First-principles data

Compound & Space group & System & Functional & Remark & Result \\
\hline
MnV$_{12}$Si$_3$ & Pmmm, No. 47 & - & r2SCAN+SOC & - & MCA constant 0.016 MJ/m³; MAE 0.021 meV per magnetic atom; spin magnetization μ₀M 0.05 T \\
Pt$_5$PdCo$_2$ & I4/mmm, No. 139 & uniaxially strained by -1.2% along [001] & LDA (VWN) & - & density of states N(E) averaged over approximately E$_F$ ± 0.2 eV 1.470 states/eV per atom; near-E$_F$ spin polarization -46.55 %; highest spin moment of any atom 1.926 μB \\
InNi$_2$Zr$_2$Sb & I$\bar{4}$2d, No. 122 & conduction-band electrons & HSE06+SOC & - & thermoelectric power at 900 K and a carrier density of 1e+18 cm⁻³ -205 μV/K; thermoelectric power at 900 K and a carrier density of 1e+19 cm⁻³ -304 μV/K; thermoelectric power at 900 K and a carrier density of 1e+20 cm⁻³ -270 μV/K; thermoelectric power at 900 K and a carrier density of 1e+21 cm⁻³ -104 μV/K \\
GaRu$_2$La$_5$ & I4/mcm, No. 140 & - & r2SCAN & - & CIE 1976 lightness 83; CIE a* 0.00; b* (CIELAB color) 3; chroma C* 3 \\
Cu$_7$Si & Fm$\bar{3}$m, No. 225 & uniaxially strained by +1% along [110], zero transverse strain & GFN1-xTB (tight binding) & - & lowest zone-center optical phonon frequency (negative if imaginary) 31.29 cm^-1 \\
Ni$_6$VTiSc$_4$ & C2/m, No. 12 & under 15 GPa pressure & optB86b-vdW & - & calculated band gap E$_g$ 0.00 eV \\
V2CoIrNi2Si6 & Pc & 2 + 2 superlattice & MACE-MPA-0 (machine-learned potential) & - & G$_H$ 51.10 GPa; modulus of elasticity (Hill average) 137.9 GPa; Poisson's ratio from the Hill-averaged bulk and shear moduli 0.349; polycrystalline longitudinal sound velocity 5.936 km/s; polycrystalline shear wave velocity 2.857 km/s; Debye temperature (elastic) 395.6 K \\
AgCaTeI & R$\bar{3}$m, No. 166 & - & rMS-RPBEl & doubtful: it includes the strain energy of another functional's geometry & formation enthalpy -1.06 eV atom⁻¹ \\
Ba$_4$NaSb$_3$O & I4/mcm, No. 140 & 121Sb Mössbauer spectroscopy & r2SCAN+rVV10 & - & average isomer shift relative to InSb 0.75 mm/s \\
SnBa$_2$OF$_6$ & Cc, No. 9 & absolute temperature 300 K & r2SCAN & - & 100 × F$_{cubic}$/F$_{harmonic}$ at classical thermal displacements 20; % of heat-carrying phonon scattering from 4ph processes 15; percentage of lattice thermal conductivity from wave-like tunnelling 33 \\
ordered Hf$_{0.25}$Zr$_{0.75}$Ru & R$\bar{3}$m, No. 166 & (0001)-oriented surface, terminated by a half-occupied layer of Zr over Ru, Zr, Ru and Hf & r2SCAN & - & surface energy 2.59 J/m² \\
YCa$_2$SbO$_6$ & R$\bar{3}$, No. 148 & - & r2SCAN & - & 298 K rms displacement ⟨u_c²⟩^(1/2) of calcium atoms 0.112 Å; r.m.s. amplitude of thermal vibration of Ca transverse to the c-axis at T = 298 K 0.081 Å; 298 K rms displacement ⟨u_c²⟩^(1/2) of yttrium atoms 0.066 Å; r.m.s. amplitude of thermal vibration of Y transverse to the c-axis at T = 298 K 0.062 Å; 298 K rms displacement ⟨u_c²⟩^(1/2) of antimony atoms 0.056 Å; r.m.s. amplitude of thermal vibration of Sb transverse to the c-axis at T = 298 K 0.053 Å \\
Al$_8$Fe$_4$Sr & I4/mmm, No. 139 & - & r2SCAN & - & d(log moment)/d(log volume) 1.45; bulk modulus 94.7 GPa \\
Ti2Pt2Cu & P4/mbm & - & r2SCAN & - & V$_{zz}$(Ti) -3.96 ×10²¹ V/m²; EFG asymmetry parameter η at the Ti site 0.98; unsigned quadrupole coupling constant (QCC) of Ti 23.6 MHz; highest ν$_{NQR}$(Ti) 4.54 MHz; V$_{zz}$(Cu) 5.20 ×10²¹ V/m²; EFG asymmetry parameter η at the Cu site 0.00 \\
RbOH & Cmc2$_1$, No. 36 & - & r2SCAN & - & maximum Pockels coefficient r$_{max}$ 1.99 pm/V; largest product of the cubed refractive index and the Pockels coefficient 7.72 pm/V; maximum n³r/ε with ε along the applied field 0.88 pm/V \\
Zn$_4$B$_6$O$_{12}$S & I$\bar{4}$3m, No. 217 & zinc 2p3/2 core state & HSE06 & - & binding energy below the valence band edge 1016.38 eV \\
C20H24CuN2O4 & P-1 & - & HSE06 & - & calculated band gap E$_g$ 3.78 eV \\
Ti$_7$Al$_2$O$_{15}$ & P$\bar{1}$, No. 2 & - & HSE06 & - & calculated band gap E$_g$ 0.00 eV \\
GaAg$_8$Mg$_2$ & C2/m, No. 12 & - & r2SCAN & - & number of 4d electrons per silver atom in filled states 9.9; occupied Ag 4d band center relative to the Fermi level -5.10 eV; number of 4s electrons per gallium atom in filled states 1.6; occupied Ga 4s band center relative to the Fermi level -6.23 eV; number of 4p electrons per gallium atom in filled states 2.7; occupied Ga 4p band center relative to the Fermi level -3.24 eV \\
Ca2InBiN & P4/mmm & - & r2SCAN & - & visible transmittance T$_{vis}$ at a film thickness of 10 nm 21 %; hyperbolic bandwidth 0.44 eV; average interband contribution to Im(ε) in the 800–2500 nm range 7.1 \\
TaSe$_2$ & P6$_3$mc, No. 186 & - & r2SCAN+rVV10 & - & number of 5d electrons per tantalum atom in filled states 3.9; number of 4p electrons per selenium atom in filled states 4.3; occupied Se 4p band center relative to the Fermi level -3.82 eV \\
TlZnPdF6 & Imma & - & r2SCAN & - & mean local plus induced spin moment per Pd atom 1 μB \\
VMgCuO$_4$ & Cmcm, No. 63 & $\mathrm{Mg_{V}}$ & r2SCAN with HSE06 band edges & further charges may be stable & relaxation energy for hole capture in charge state -2 0.25 eV; avg. phonon energy (h⁺ capture at q = -2) 48 meV; Huang–Rhys factor (lower bound) for hole capture in the -2 charge state 5.2 \\
Zn$_2$Si$_3$O$_8$ & C2/m, No. 12 & $\mathrm{Vac_{Zn}}$ (q = 0), 26 atoms per supercell, pure elements as reference & PBEsol & - & defect formation enthalpy ΔH$_f$ 4.82 eV \\
ordered AgZnGe$_{0.5}$Si$_{0.5}$Te$_3$ & P1, No. 1 & - & r2SCAN & - & magnetic moment 0.00 μB/atom \\
P2/c GdTaO$_4$ (001)/P4/nmm SnO (001) & - & - & r2SCAN+rVV10 & - & work of separation W$_{sep}$ 0.73 J/m²; smallest cross-interface atomic separation 2.98 Å; interface dipole 0.54 eV \\
Sr2CuCl6 & P21/c & - & r2SCAN+SOC & - & spin magnetization μ₀M 0.05 T \\
ordered Co$_2$Sn$_3$Te$_{1.5}$S$_{1.5}$ & R$\bar{3}$, No. 148 & temperature: 300 & Boltzmann equation in PET-MAD, on a structure that the potential relaxed and DFT didn't & - & off-diagonal share of the lattice thermal conductivity at room temperature in an MLIP-based BTE calculation 14.59 %; proportion of heat-carrying phonon scattering due to 4-phonon interactions at room temperature (Peierls-Boltzmann equation, machine-learning force field) 14.7 %; phonon mean free path at 50% cumulative lattice thermal conductivity at room temperature (BTE, machine-learning potential) 47.5 nm; lattice thermal conductivity κ$_a$ at room temperature (Boltzmann transport, ML potential) 1.28 W/(m K); κ$_{lat}$ along the b axis at room temperature from the phonon Boltzmann equation with a machine-learned potential 1.28 W/(m K); lattice thermal conductivity along the c axis at room temperature (BTE, MLIP) 1.44 W/(m K) \\
C$_{26}$H$_{18}$Br$_4$CuN$_4$O$_2$ & P$\bar{1}$, No. 2 & - & r2SCAN+rVV10 & - & average Bader charge of N -1.29 e; average Bader charge of H 0.16 e; average Bader charge of Cu 0.95 e; average Bader charge of C 0.19 e; average Bader charge of O -1.15 e; average Bader charge of Br -0.33 e \\
TaTi$_8$AlCa$_{10}$Si$_{10}$O$_{50}$ & P$\bar{1}$, No. 2 & - & r2SCAN shifted to the HSE06 gap & - & 589 nm refractive index along an indicatrix axis inclined at 23° to a 1.90; refractive index at 589 nm for light polarized nearly perpendicular to the ab plane 1.91; refractive index for 589 nm light polarised parallel to the b-axis 2.06 \\
PtPd$_2$Cr & I$\bar{4}$m2, No. 119 & - & r2SCAN & - & plasma energy ħω_p 4.20 eV; Fermi velocity v$_F$ (rms) 3.41 ×10⁵ m/s; interconnect figure of merit ρλ 10.5 ×10⁻¹⁶ Ω m²; smallest principal plasma frequency 3.09 eV; plasma frequency along the direction where it is highest 4.65 eV; electrical resistivity times electron mean free path (ρ·λ) for transport along the best axis 8.86 ×10⁻¹⁶ Ω m² \\
Nb$_3$Ba$_5$O$_3$F$_{20}$ & P6$_3$/m, No. 176 & - & r2SCAN & - & C11 90.5 GPa; C12 36.9 GPa; C13 31.5 GPa; C33 99.7 GPa; C44 17.3 GPa \\